Computed values

Sr5(BO3)3F (space group Pnma), neutral Sr vacancy, site 8d at 0.03 0.61 0.25, Sr-rich | r²SCAN | unrelaxed defect formation energy: 10.53 eV
SrSn2As2 (space group No. 166), neutral As vacancy (VAs), μ_As at the As-rich limit | r2SCAN+rVV10 | unrelaxed defect formation energy: 2.73 eV
La2NiBi (space group No. 62), neutral Bi vacancy (VBi), μ_Bi at the Bi-rich limit | r2SCAN+rVV10 | unrelaxed defect formation energy: 3.72 eV | variation of the total magnetic moment: 0.2 μB
yttrium monoaluminate (space group No. 62), neutral Al vacancy (VAl), μ_Al at the Al-rich limit | r²SCAN | unrelaxed defect formation energy: 14.35 eV | variation of the total magnetic moment: 1 μB
Ca3Ni4Ga4 (space group No. 217), neutral Ga vacancy (VGa), μ_Ga at the Ga-rich limit | r²SCAN | unrelaxed defect formation energy: 2.59 eV | variation of the total magnetic moment: 0.0 μB
hafnon (hafnium(IV) silicate), neutral O vacancy (VO), μ_O at the O-rich limit | r²SCAN | unrelaxed defect formation energy: 6.58 eV | variation of the total magnetic moment: 0.0 μB
NbVP (space group No. 62), neutral Nb vacancy (Vac_Nb), μ_Nb at the Nb-rich limit | r²SCAN | unrelaxed defect formation energy: 2.39 eV
Zr2Co2In (space group No. 127), neutral Co vacancy (VCo), μ_Co at the Co-rich limit | r²SCAN | unrelaxed defect formation energy: 0.90 eV | variation of the total magnetic moment: 1.2 μB